Calculated properties

Crystal; Symmetry; Functional; Result
Mo2P3; C2/m; HSE06; "volume of the unit cell (20 atoms) 303.2 Å³; volume per atom 15.16 Å³"
Ag2MgSiS4; I-4; r²SCAN; "volume of the conventional unit cell 346.1 Å³; number of formula units Z 2"
Cu2MnSbS4; I-42m; PBEsol; unit cell volume (16 atoms) 317.1 Å³
MgCd2Zn2O5; Cm; SevenNet-l3i5+D3(BJ) (machine-learned potential); "conventional cell volume 274.7 Å³; number of atoms in the cell 20"
Ga3AlN2Sb2; Pm; PBEsol; "unit cell volume 144.7 Å³; number of atoms in the cell 8"
Ho2SeS2; C2; r²SCAN+rVV10; "cell volume V 513.8 Å³; number of atoms in the cell 20"
Nb2W3Mo4; P-3m1; HSE06; volume of the unit cell (Z = 1) 143.9 Å³
SmCo4P2; P42/mnm; PBE; "unit cell volume 181.3 Å³; number of formula units Z 2"
Rb2SF4Br2; I4/mmm; PBEsol; volume of the unit cell (Z = 2) 440.9 Å³
tetragonal LaVO4; I41/amd; HSEsol; cell volume V (24 atoms) 354.2 Å³
RbKAgAs; P21/m; r²SCAN; volume of the unit cell (Z = 2) 250.9 Å³
NaAgGeS3; P21; PET-MAD-S 1.6 (machine-learned potential); "unit cell volume 284.8 Å³; number of formula units Z 2"
Li2SnO3; Cmc21; PBEsol; conventional cell volume (Z = 4) 286.5 Å³
WAlAs; Fdd2; HSEsol; "volume of the unit cell (Z = 8) 347.5 Å³; volume per atom 14.48 Å³"
Ir2ZnAl; P4/mmm; HISS+SOC; "cell volume 53.01 Å³; number of formula units Z 1"
CsPt2Se3; R-3m; LAK; unit cell volume (hexagonal axes, 36 atoms) 1074 Å³